DFT results

Calculations on orthorhombic ScB₂C₂ [Pbam, No. 55] with r²SCAN + SOC (remark: The undoped crystal's own electrons and holes change the coefficient by 10 μV/K or more up to 10²¹ per cm³ at 300 K, up to 10²¹ at 600 K and up to 10²¹ at 900 K, and the second set's often at heavier doping and lower temperature too. Those values, of which some even have their sign reversed, hang on the overlap, and on giving electrons and holes the same relaxation time. r2SCAN can close a real gap) yield a S (undoped, τ ∝ 1/DOS, 300 K) of 1 μV K⁻¹ and a S (undoped, τ ∝ 1/DOS, 600 K) of 2 μV K⁻¹.

With r²SCAN, we obtain for rhombohedral Zn₃FeCr₈S₁₆ [R3m, No. 160] a formation energy per atom of -1.04 eV per atom.

Calculations on Mg_{In} in tetragonal ordered CuIn₀.₅Al₀.₅Se₂ [I4̄, No. 82] with r²SCAN with HSE06 band edges yield a (0/-1) defect level above the top of the valence band of 0.08 eV and a (0/-1) defect level below the bottom of the conduction band of 1.39 eV.

Calculations on orthorhombic Zr₄V₃WFe₄ [Amm2, No. 38] with r²SCAN yield a cell volume per atom of 16.1 Å³/atom.

With r²SCAN, we obtain for trigonal TlCrOsO₆ [P312, No. 149] an intraband plasma frequency of 0.98 eV, a root mean square (RMS) electron velocity on the Fermi surface of 1.15 ×10⁵ m/s, a figure of merit ρ_0λ of 67.1 ×10⁻¹⁶ Ω m², a minimum plasma frequency of 0.96 eV, a max. plasma freq. of 1.00 eV and a ρ_0λ along the best axis of 65.7 ×10⁻¹⁶ Ω m².

With r²SCAN+rVV10, we obtain for triclinic Lu₆IrBr₁₀ [P1̄, No. 2] a magnetization of 0.023 T.

Calculations on Ru2CrAl [P4/mmm] with r²SCAN yield a mean Bader atomic volume of ruthenium of 19.1 Å³, a mean Bader atomic volume of chromium of 9.7 Å³ and a mean Bader atomic volume of aluminum of 5.0 Å³.

Calculations on trigonal SrZrPt₂Zn₂ [P3̄m1, No. 164] with r²SCAN yield a C11 of 151 GPa, a C12 of 103 GPa, a C13 of 51.3 GPa, a C33 of 101 GPa, a C44 of 20.7 GPa and a C14 of 3.0 GPa.

Calculations on tetragonal FeNi₆Cu [P4/mmm, No. 123] with HSE yield a calculated band gap E_g of 0.00 eV.

Calculations on holes in monoclinic Ag₂Zn₂TeO₆ [C2/m, No. 12] with r²SCAN + SOC (remark: The undoped crystal's own electrons and holes change the coefficient by 10 μV/K or more up to 10¹⁸ per cm³ at 900 K, and the second set's often at heavier doping and lower temperature too. Those values hang on the gap, and on giving electrons and holes the same relaxation time. r2SCAN usually makes a gap too narrow. HSE06 gives these bands a gap of 2.12 eV) yield a maximum PF/τ at room temperature of 9.9 ×10¹⁰ W/(m K² s), a maximum PF/τ at 600 K of 21 ×10¹⁰ W/(m K² s) and a maximum PF/τ at 900 K of 29 ×10¹⁰ W/(m K² s).

Calculations on Sc4RhCu2Zn [R-3m] with r²SCAN yield a cell volume per atom of 17.2 Å³/atom.

Calculations on monoclinic BaAg₂ZrF₈ [P2/m, No. 10] with r²SCAN yield a first-order pressure coefficient of the electronic gap of 3.0 meV/GPa, a calculated band-gap deformation potential dE_g/d ln V of -0.10 eV, a calculated slope of the minimum direct gap vs. ln(V/V_0) of -0.14 eV and a bulk modulus −V(∂P/∂V) of 34.5 GPa.